First-principles data

* HZO in Pc, #7, scandium–aluminum defect pair (Sc_Hf–Al_Zr), ordered mixed crystal: DFT-HSE06 (remark: Al_Zr–Sc_Hf can rearrange into a lower defect; shallow levels aren't counted) min. stable charge state -2 e
* c-indium oxide, titanium–carbon defect pair (Ti_In–C_O): DFT-HSE06 (remark: shallow levels aren't counted) min. stable charge state 1 e
* monoclinic ZrO2 in P21/c, La on Zr's site next to La on Zr's site: DFT-HSE06 (remark: shallow levels aren't counted) min. stable charge state -2 e